Within r2SCAN with the gap of HSE06, with independent particles, Al₂Ga₃In₃Mg₈N₁₆Sr₄ in Pm, no. 6 (gap: HSE06, wavelength: 193, period: 100, width: 28, height: 150) is found to have a film refractive index at 193 nm of 2.21 and a k_film(193 nm) of 1.17.